Calculated properties

Formula & Symmetry & Case & Method & Remark & Result \\
\hline
ZrTiSe4 & C2/m & - & r2SCAN-L & doubtful: it includes the strain energy of another functional's geometry & energy of formation -1.35 eV per atom \\
melt-quenched amorphous Te$_{33.33}$O$_{66.67}$ (at.%) & - & Ti dopant on a Te site & DFT-HSE06 & this method failed its lab check; a learned potential made the glass; the carrier often lies away from the defect & standard deviation over sites of the transition level above valence band (+1/0) 0.17 eV; standard deviation over sites of the transition level above valence band (0/-2) 0.20 eV \\
ordered Ba$_{0.25}$Sr$_{2.75}$AlO$_4$F & No. 89 & - & DFT-r2SCAN & - & electrons per atom (filled shells, Ba 5p) 5.9; band centre from the valence band top (filled shells, Ba 5p) -10.87 eV; electrons per atom (filled shells, Al 3p) 0.7; band centre from the valence band top (filled shells, Al 3p) -2.56 eV; electrons per atom (filled shells, O 2p) 5.3; band centre from the valence band top (filled shells, O 2p) -1.59 eV \\
In2Ga4O9 & P-3c1 & - & DFT-r2SCAN & - & mean phonon frequency (In) 182 cm-1; mean phonon frequency (Ga) 227 cm-1; mean phonon frequency (O) 462 cm-1 \\
Ba5SrS6 & C2/m & at 300 K & r2SCAN+rVV10 & - & frequency below which heat is carried (50%) 35 cm-1; frequency below which heat is carried (90%) 86 cm-1 \\
hexagonal boron nitride & - & Be-Be pair ($\mathrm{Be_{B}}$–$\mathrm{Be_{B}}$) & PBE0 & - & transition level above valence band (+1/0) 0.36 eV; transition level above valence band (0/-1) 1.29 eV; transition level above valence band (-1/-2) 2.64 eV \\
příbramite (CuSbSe2) & Pnma & - & r2SCAN+rVV10 & - & nearest neighbours (Cu–Se) 2.38 Å; nearest neighbours (Sb–Se) 2.60 Å \\
Sr2Ir3PdGa4 & P-4m2 & - & DFT-r2SCAN & - & states at the Fermi level 0.38 per eV per atom \\
CrAu$_7$ intermetallic & No. 225 & - & DFT-r2SCAN & - & site moments (Cr) 3.93 μB \\
Sc$_2$Ni$_2$Ag intermetallic & No. 127 & - & DFT-r2SCAN & - & nearest neighbours (Ni–Ni) 2.48 Å; nearest neighbours (Sc–Ni) 2.62 Å; nearest neighbours (Ni–Ag) 2.78 Å \\
lanthanum hafnium oxide & No. 14 & - & DFT-r2SCAN & - & shear modulus 35 GPa; Young's modulus 93 GPa \\
YNbO4 & P2/c & - & DFT-r2SCAN & - & static permittivity 16.6 \\
lanthanum ruthenium silicide (LaRuSi$_3$) & No. 107 & - & DFT-r2SCAN & - & width of hyperbolic range 0.00 eV; mean interband ε2 from 800 to 2500 nm 29 \\
chromium iron boride (Cr$_9$FeB$_6$) & No. 87 & - & DFT-r2SCAN & - & energy of formation -0.28 eV per atom \\
Mg$_2$YAg intermetallic & No. 216 & - & PET-OMAD-S (machine-learned potential) & without LO-TO splitting & top optical phonon 245 cm⁻¹ \\
melt-quenched amorphous (TiO$_2$)$_{0.722}$(Bi$_2$O$_3$)$_{0.111}$(PbO)$_{0.167}$ & - & - & r2SCAN+rVV10 & a learned potential made the glass & mean Born charge (Bi) 4.57 e; mean Born charge (O) -2.69 e; mean Born charge (Pb) 3.36 e; mean Born charge (Ti) 5.05 e \\